Calculated properties

Q: What does SevenNet-0 (machine-learned potential) give for SrPbTi2O6 (Imm2)?
A: The cell volume (Z = 2) is 253.2 Å³.

Task: estimate the r²SCAN result for Ta₃NbN₄ (C2).
Answer: unit cell volume 173.3 Å³, number of formula units Z 2 and volume per atom 10.83 Å³

Q: What does GGA-PBEsol give for Cr₂₃C₆ (Fm3̄m)?
A: The conventional cell volume is 1137 Å³ and the number of formula units Z is 4.

Task: estimate the N12 result for PbCd₃Se₂S₂ (Cm).
Answer: volume of the conventional unit cell 444.8 Å³, number of atoms in the cell 16 and volume per atom 27.80 Å³

Task: estimate the GGA-PBEsol result for Ti₃SiGe₅ (C2).
Answer: volume of the unit cell 273.5 Å³ and number of formula units Z 2

Task: estimate the GGA-PBE result for Sr₂SnRuO₆ (I4/m) (remark: not the ground state).
Answer: cell volume V (Z = 2) 264.0 Å³

Task: estimate the PET-MAD-S 1.6 (machine-learned potential) result for YLuAl4C4 (P4/m).
Answer: volume of the conventional unit cell (Z = 1) 151.3 Å³

Task: estimate the r²SCAN result for LaPtNi₃Pd (Imma).
Answer: unit-cell volume 378.4 Å³ and number of formula units Z 4

Task: estimate the GGA-PBEsol result for MgCdZn₂S₄ (R3m).
Answer: cell volume V (hexagonal axes) 513.5 Å³ and number of formula units Z 3

Task: estimate the r2SCAN+U result for Rb2Pu2O5 (P4/mmm).
Answer: unit cell volume 169.7 Å³, number of atoms in the cell 9 and volume per atom 18.86 Å³

Q: What does r²SCAN give for AuGaO₂ (P6₃/mmc)?
A: The volume of the conventional unit cell (8 atoms) is 96.24 Å³.

Task: estimate the r²SCAN result for Ca₂IrPdZn (Imm2).
Answer: cell volume 206.7 Å³ and number of formula units Z 2

Task: estimate the r²SCAN result for NaAg₂PS₄ (I4̄2m).
Answer: conventional cell volume 359.0 Å³ and number of formula units Z 2

Q: What does r2SCAN+U give for Mg₇Mn₅V₄O₁₆ (R3m)?
A: The volume of the conventional unit cell (hexagonal axes) is 961.9 Å³ and the number of atoms in the cell is 96.

Q: What does OFR2 give for MgNi₃O₄ (Pm3̄n)?
A: The cell volume is 146.1 Å³, the number of formula units Z is 2 and the volume per atom is 9.129 Å³.

Q: What does GGA-PBEsol give for SrCaF₄ (R3̄m)?
A: The unit cell volume (hexagonal axes) is 262.4 Å³ and the number of formula units Z is 3.

Task: estimate the r²SCAN result for Sr₃Pd₂Sn₉ (Immm).
Answer: conventional cell volume (28 atoms) 759.6 Å³

Task: estimate the r²SCAN result for SrLuCo4Ge4 (Cmmm).
Answer: volume of the unit cell (Z = 2) 319.8 Å³

Task: estimate the HSE06+D3 result for Tl₁₂Sb₄Te₃S₉ (R3).
Answer: cell volume V (hexagonal axes) 2391 Å³, number of atoms in the cell 84 and volume per atom 28.47 Å³

Task: estimate the r²SCAN result for bodieite (Bi₂(SO₄)(TeO₃)₂).
Answer: volume of the conventional unit cell 895.8 Å³, number of formula units Z 4 and volume per atom 14.93 Å³

Q: What does r²SCAN give for Ba₄SiGeO₈ (Pmn2₁)?
A: The unit cell volume is 460.9 Å³ and the number of atoms in the cell is 28.

Task: estimate the r2SCAN+rVV10 result for Na3ScBr6 (C2).
Answer: unit cell volume (Z = 2) 573.6 Å³

Q: What does GGA-PBE give for CsCl-type ScAl?
A: The unit cell volume is 38.58 Å³ and the number of atoms in the cell is 2.

Task: estimate the r²SCAN result for Lu₃AlO₆ (Cmc2₁).
Answer: volume of the unit cell (Z = 4) 492.0 Å³

Q: What does HSE06 give for Sc₃As₂Te (C2/m)?
A: The cell volume V (12 atoms) is 263.0 Å³.

Task: estimate the rev-vdW-DF2 result for IrTe2 (P-3m1).
Answer: unit cell volume (Z = 1) 77.15 Å³

Task: estimate the r²SCAN result for TiNbNiAu (P4mm).
Answer: volume of the conventional unit cell 62.08 Å³ and number of atoms in the cell 4

Task: estimate the LDA result for Na₂Mg₂AsBi (P4mm).
Answer: unit cell volume 147.0 Å³ and number of formula units Z 1

Task: estimate the r²SCAN result for LaAuAl₃ (I4mm).
Answer: unit cell volume (10 atoms) 208.4 Å³

Task: estimate the PET-OMAD-S (machine-learned potential) result for CaCdZnS₃ (Cm).
Answer: unit-cell volume 291.8 Å³, number of formula units Z 2 and volume per atom 24.31 Å³

Task: estimate the LDA result for Pb2NH (R-3m).
Answer: unit cell volume (hexagonal axes, Z = 3) 196.1 Å³

Q: What does HSE06 give for SnGeO₄ (I4̄m2)?
A: The conventional cell volume is 143.2 Å³ and the number of formula units Z is 2.